Simulation summary

hybrid DFT (HSE06) gives C16H9NO2S in P-1 a theoretical least direct gap of 3.06 eV and a theoretical band gap with spin-orbit coupling of 2.96 eV.